Computed values

When SnCo3Ge2 in P6/mmm is calculated with HSEsol, the lowest Γ-point phonon frequency excluding acoustic modes (imaginary reported as negative) is 104.3 cm⁻¹.
When tetragonal In₂Lu₂La₂O in I4/mmm is calculated with DFT-HSE06, the lowest Γ-point phonon frequency excluding acoustic modes (imaginary reported as negative) is 71.27 cm⁻¹.
When L12 PdCu3 in Pm-3m is calculated with PET-OMAD-S (machine-learned potential), the lowest Γ-point phonon frequency excluding acoustic modes (imaginary reported as negative) is 147.2 cm⁻¹.
We ran DFT-PBEsol on LaInSi in P63/mmc and found that its lowest Γ-point phonon frequency excluding acoustic modes (imaginary reported as negative) is -52.84 cm⁻¹.
We ran DFT-HSE06 on monoclinic ordered LiTlS₀.₅Te₁.₅ in C2 (-0.5% biaxial strain in the (001) plane) and found that its lowest Γ-point phonon frequency excluding acoustic modes (imaginary reported as negative) is 42.11 cm⁻¹.
We ran DFT-r2SCAN on MgAg2GeO4 in I-4 and found that its lowest Γ-point phonon frequency excluding acoustic modes (imaginary reported as negative) is 44.65 cm⁻¹.
When tetragonal ordered HfCuSiAs₀.₅P₀.₅ in P4mm is calculated with DFT-HSE06, the lowest Γ-point phonon frequency excluding acoustic modes (imaginary reported as negative) is 87.89 cm⁻¹.
When RbKCd2P2 in P-3m1 is calculated with PET-OMAD-S (machine-learned potential), the lowest Γ-point phonon frequency excluding acoustic modes (imaginary reported as negative) is 45.60 cm⁻¹.
We ran DFT-PBEsol on cubic WNb₃ in Fm-3m and found that its lowest Γ-point phonon frequency excluding acoustic modes (imaginary reported as negative) is 165.2 cm⁻¹, its e-ph coupling constant is 0.682 and its electronic mean free path at T = 300 K is 5.851 nm.
When wurtzite-kesterite ZnAg₂SiS₄ (-3% uniaxial strain along [001]) is calculated with HISS, the lowest Γ-point phonon frequency excluding acoustic modes (imaginary reported as negative) is 40.78 cm⁻¹.
We ran DFT-PBEsol on In2AlGaSe4 in I-42m and found that its lowest Γ-point phonon frequency excluding acoustic modes (imaginary reported as negative) is -37.76 cm⁻¹.
We ran DFT-r2SCAN on open-framework Si (Si24) in Cmcm and found that its lowest Γ-point phonon frequency excluding acoustic modes (imaginary reported as negative) is 58.89 cm⁻¹.
We ran MACE-MPA-0 (machine-learned potential) on tetragonal In₄AuCuSc₆ in I4/mmm (+3% biaxial strain in the (001) plane, other dimensions held) and found that its lowest Γ-point phonon frequency excluding acoustic modes (imaginary reported as negative) is -30.52 cm⁻¹.
We ran MACE-MPA-0 (machine-learned potential) on tetragonal LaCaSe₂ in P4/mmm and found that its lowest Γ-point phonon frequency excluding acoustic modes (imaginary reported as negative) is 75.07 cm⁻¹.
When hexagonal LiO in P-62m (+3% uniaxial strain along [1-100]) is calculated with DFT-PBEsol, the lowest Γ-point phonon frequency excluding acoustic modes (imaginary reported as negative) is 100.6 cm⁻¹, the κl,avg (300 K) is 5.584 W/mK, the in-plane (⊥ c) lattice thermal conductivity at 300 K is 4.774 W/mK, the κL along the c axis at 300 K is 7.206 W/mK and the average lattice thermal conductivity of the isotopically pure crystal at 300 K is 5.602 W/mK.
When monoclinic BiAsTe in C2/m (at 1 GPa) is calculated with DFT (LDA), the lowest Γ-point phonon frequency excluding acoustic modes (imaginary reported as negative) is -46.63 cm⁻¹.